Within DFT-PBE, ordered Ta0.5Nb0.5N [Cm, no. 8] is found to have a volume of the conventional unit cell (24 atoms) of 260.3 Å³ and a volume per atom of 10.85 Å³.
Within r2SCANh, TaLi5O5 [C2/m, no. 12] is found to have a volume of the conventional unit cell (Z = 2) of 211.4 Å³.
Within DFT-PBE, VTiTaC3 [I4mm] is found to have a volume of the conventional unit cell (12 atoms) of 122.2 Å³.
tungsten triselenide [P4/mbm, no. 127] was studied in GFN1-xTB (tight binding) (remark: doubtful: it relaxed to a cell whose proportions differ from the given one's by over 8%), where its volume of the conventional unit cell equals 527.2 Å³ and its number of atoms in the cell equals 16.
Within DFT-r2SCAN, Ti2Si [Cmcm, no. 63] is found to have a volume of the conventional unit cell of 184.0 Å³ and a number of formula units Z of 4.
Within DFT (LDA), AlGa3N2P2 [Cm, no. 8] is found to have a volume of the conventional unit cell (16 atoms) of 239.0 Å³.
Within r2SCAN+rVV10, monazite-type anhydrous calcium sulfate is found to have a volume of the conventional unit cell (Z = 4) of 280.1 Å³ and a volume per atom of 11.67 Å³.
LiMgCdGaO4 [Pc] was studied in DFT-r2SCAN, where its volume of the conventional unit cell equals 196.5 Å³, its number of atoms in the cell equals 16 and its volume per atom equals 12.28 Å³.
Sr2Sn3O8 [C2/m] was studied in AM05, where its volume of the conventional unit cell (Z = 2) equals 396.6 Å³.
Ta2InO4F3 [P4mm, no. 99] was studied in DFT-r2SCAN, where its volume of the conventional unit cell (Z = 1) equals 159.2 Å³.
ScCrMn [I212121] was studied in DFT-r2SCAN, where its volume of the conventional unit cell (Z = 4) equals 215.9 Å³.
AlB2-type hafnium diboride [P6/mmm, no. 191] was studied in DFT-PBE, where its volume of the conventional unit cell (3 atoms) equals 29.70 Å³.
W3TaS8 [Pmm2, no. 25] was studied in GFN1-xTB (tight binding), where its volume of the conventional unit cell equals 202.1 Å³ and its number of formula units Z equals 1.
Mg2ZnS3 [P3m1, no. 156] was studied in PET-OMat-S (machine-learned potential), where its volume of the conventional unit cell (6 atoms) equals 132.7 Å³.
Within DFT-PBE, rhombohedral nickel(III) fluoride [R-3c, no. 167] is found to have a volume of the conventional unit cell (hexagonal axes, Z = 6) of 271.1 Å³.
In3AlGaP2As3 [Pm] was studied in DFT-HSE06, where its volume of the conventional unit cell equals 502.7 Å³, its number of atoms in the cell equals 20 and its volume per atom equals 25.13 Å³.